First-principles data

Formula  Space group  Theory  Result
orthorhombic Al₄IrPd₂  Cmmm  PET-OMat-S (machine-learned potential)  volume of the unit cell (Z = 2) 218.2 Å³; volume per atom 15.59 Å³
hexagonal magnesium diboride  -  LDA  unit cell volume 27.67 Å³; number of atoms in the cell 3; volume per atom 9.222 Å³
orthorhombic AlNbZr  Amm2  r²SCAN  unit cell volume (60 atoms) 1119 Å³; volume per atom 18.65 Å³
tetragonal SY₂  P4/nmm  GGA-PBEsol  cell volume (Z = 2) 149.7 Å³